Ti2FeCoIr2In2 (P-4m2)
functional: r2SCAN meta-GGA
E_above_hull: 113 meV per atom
E_coh per atom: 5.16 eV atom⁻¹
DOS at EF: 0.45 per eV per atom
γ_band: 8.56 mJ/(mol K²)
crystal density: 11.25 g/cc
formation energy E_f calculated with spin–orbit coupling (SOC): -0.433 eV atom⁻¹

RaInP (Pnma, orthorhombic)
functional: r2SCAN+rVV10
E_above_hull: 0.0 meV per atom
E_coh per atom: 3.48 eV atom⁻¹
DOS at EF: 0.03 per eV per atom
γ_band: 0.24 mJ/(mol K²)
crystal density: 6.48 g/cc
formation energy E_f calculated with spin–orbit coupling (SOC): -0.864 eV atom⁻¹

Y2Rh3IrSi4 (P-4m2, tetragonal)
functional: r2SCAN meta-GGA
E_above_hull: 64 meV per atom
E_coh per atom: 6.16 eV atom⁻¹
DOS at EF: 0.53 per eV per atom
γ_band: 12.4 mJ/(mol K²)
crystal density: 8.00 g/cc
formation energy E_f calculated with spin–orbit coupling (SOC): -1.123 eV atom⁻¹

Ba5RhAg2 (C2/c, monoclinic)
functional: r2SCAN meta-GGA
E_above_hull: 46 meV per atom
E_coh per atom: 2.87 eV atom⁻¹
DOS at EF: 0.74 per eV per atom
γ_band: 13.92 mJ/(mol K²)
crystal density: 5.06 g/cc

BaCa2Pt2 (Cmc21)
functional: r2SCAN meta-GGA
E_above_hull: 51 meV per atom
E_coh per atom: 4.34 eV atom⁻¹
DOS at EF: 0.29 per eV per atom
γ_band: 3.40 mJ/(mol K²)
crystal density: 7.16 g/cc
formation energy E_f calculated with spin–orbit coupling (SOC): -0.778 eV atom⁻¹

CsFe2SnCl8 (C2/m, monoclinic)
functional: r2SCAN+U+rVV10
E_above_hull: 163 meV per atom
DOS at EF: 0.67 per eV per atom
γ_band: 18.8 mJ/(mol K²)
crystal density: 3.08 g/cc
formation energy E_f calculated with spin–orbit coupling (SOC): -1.263 eV atom⁻¹

Hf2IrIn (P4/mmm, tetragonal)
functional: r2SCAN meta-GGA
E_above_hull: 99 meV per atom
E_coh per atom: 6.15 eV atom⁻¹
DOS at EF: 0.58 per eV per atom
γ_band: 5.44 mJ/(mol K²)
crystal density: 14.25 g/cc
formation energy E_f calculated with spin–orbit coupling (SOC): -0.595 eV atom⁻¹

Zr2InAl2 (P4/mbm)
functional: r2SCAN meta-GGA
E_above_hull: 99 meV per atom
E_coh per atom: 4.63 eV atom⁻¹
DOS at EF: 0.40 per eV per atom
γ_band: 4.70 mJ/(mol K²)
crystal density: 5.85 g/cc

NbMoPt6 (Pmm2, orthorhombic)
functional: r2SCAN meta-GGA
E_above_hull: 11 meV per atom
E_coh per atom: 6.29 eV atom⁻¹
DOS at EF: 0.55 per eV per atom
γ_band: 10.40 mJ/(mol K²)
crystal density: 18.3 g/cc
formation energy E_f calculated with spin–orbit coupling (SOC): -0.499 eV atom⁻¹

SrCu8As4 (I4/m, tetragonal)
functional: r2SCAN meta-GGA
E_above_hull: 0.0 meV per atom
E_coh per atom: 3.66 eV atom⁻¹
DOS at EF: 0.28 per eV per atom
γ_band: 8.6 mJ/(mol K²)
crystal density: 7.14 g/cc

ZrIr (P2_1/m, monoclinic)
functional: r2SCAN meta-GGA
E_above_hull: 30 meV per atom
E_coh per atom: 7.35 eV atom⁻¹
DOS at EF: 0.54 per eV per atom
γ_band: 2.56 mJ/(mol K²)
crystal density: 12.99 g/cc
formation energy E_f calculated with spin–orbit coupling (SOC): -0.932 eV atom⁻¹

HfNbCN (R3m, rhombohedral)
functional: r2SCAN meta-GGA
E_above_hull: 51 meV per atom
E_coh per atom: 7.54 eV atom⁻¹
DOS at EF: 0.33 per eV per atom
γ_band: 3.16 mJ/(mol K²)
crystal density: 10.72 g/cc
formation energy E_f calculated with spin–orbit coupling (SOC): -1.238 eV atom⁻¹

NbMnAs (P-62m, hexagonal)
functional: r2SCAN meta-GGA
E_above_hull: 9 meV per atom
E_coh per atom: 4.70 eV atom⁻¹
DOS at EF: 0.47 per eV per atom
γ_band: 3.33 mJ/(mol K²)
crystal density: 8.14 g/cc

La3Pt4Al2 (C2/m)
functional: r2SCAN meta-GGA
E_above_hull: 70 meV per atom
E_coh per atom: 5.80 eV atom⁻¹
DOS at EF: 0.61 per eV per atom
γ_band: 12.87 mJ/(mol K²)
crystal density: 10.29 g/cc
formation energy E_f calculated with spin–orbit coupling (SOC): -1.149 eV atom⁻¹

Er5CoSb2 (Pnma, orthorhombic)
functional: r2SCAN+rVV10
E_above_hull: 0.0 meV per atom
DOS at EF: 0.57 per eV per atom
γ_band: 10.72 mJ/(mol K²)
crystal density: 9.46 g/cc
net moment of the non-4f electrons: 0.31 μB per formula unit

Ti2VIr (P4/mmm, tetragonal)
functional: r2SCAN meta-GGA
E_above_hull: 37 meV per atom
E_coh per atom: 5.92 eV atom⁻¹
DOS at EF: 0.85 per eV per atom
γ_band: 8.04 mJ/(mol K²)
crystal density: 9.40 g/cc
formation energy E_f calculated with spin–orbit coupling (SOC): -0.630 eV atom⁻¹